BaIn3 (P63/mmc) by r²SCAN → DOS at EF 0.52 per eV per atom
HfSn2SiO8 (Pmmn) by PBEsol → CBM effective mass 0.29 m_e
CaLaAsTe (R3m) by r2SCAN+rVV10 shifted to the HSE06 gap → refractive index extrapolated to infinite wavelength 2.91, high-frequency dielectric constant 8.45, refractive index at a wavelength of 589 nm 3.79, Δn(λ → ∞) 0.074, Δn at 589 nm 0.016, absorption threshold for vertical transitions at α = 1 μm⁻¹ 1.94 eV
SrPbP (P4/nmm) by HSE06 → volume 30.1 Å3/atom